## Mg<sub>4</sub>Pt<sub>5</sub>Cu (space group P4/mmm)
r²SCAN results
remark: metallic, and in good metals electrons carry most of the heat
Pugh's ratio B/G: 2.57
compressional wave velocity: 4.24 km/s
v<sub>t</sub>: 2.15 km/s
average sound velocity: 2.41 km/s
Debye characteristic temperature: 291 K
minimum phonon thermal conductivity: 0.78 W m⁻¹ K⁻¹

## Mg<sub>7</sub>Mn (space group P-6m2)
r²SCAN results
volume per atom: 21.4 A^3/atom

## MgCdSe<sub>2</sub> (space group I-42d), at 300 K
r²SCAN+rVV10 results
frequency at which the normalised accumulated lattice thermal conductivity for 100 nm crystallites reaches 50%: 39 1/cm
frequency at which the normalised accumulated lattice thermal conductivity for 100 nm crystallites reaches 90%: 111 1/cm

## C<sub>14</sub>H<sub>12</sub>O<sub>3</sub> (space group P-1)
r²SCAN+rVV10 shifted to the HSE06 gap results
n (λ = 589 nm, E at 38° to a): 1.70
refractive index at 589 nm for light polarized at 27° to b: 1.84
refractive index (589 nm, 56° from c): 1.98

## ZrGe<sub>2</sub> (010) (Cmcm) grown on HfO<sub>2</sub> (100) (P4<sub>2</sub>/nmc)
r²SCAN+rVV10 results
remark: this method failed a lab check: work of separation
interface separation energy: 1.69 J/m2

## Y<sub>2</sub>Ni<sub>8</sub>SiGe (space group Immm), -1% biaxial strain in the (001) plane
r²SCAN results
electronic DOS in a window of about ±0.4 eV centered on the Fermi energy: 0.620 states/eV per atom
strain energy: 2.629 meV per atom
mean in-plane stress (negative in compression): -3.145 GPa

## ZnTa<sub>2</sub>O<sub>6</sub> (space group Pbcn), substitutional nitrogen on the oxygen site, site 8d at 0.24 0.21 0.07
HSE results
donor level (+/0) above E<sub>v</sub>: 1.35 eV
donor level (+/0) below E<sub>c</sub>: 3.30 eV
acceptor level (0/−) above E<sub>v</sub>: 1.56 eV
acceptor level (0/−) below E<sub>c</sub>: 3.10 eV

## Ba<sub>3</sub>ZnRu<sub>2</sub>O<sub>9</sub> (space group P-3m1), at 600 K
r²SCAN results
percentage ratio of third-order to harmonic forces under classical thermal sampling: 23
four-phonon scattering as a percentage of all scattering of heat-carrying phonons: 13
percentage contribution of tunneling to thermal conductivity: 23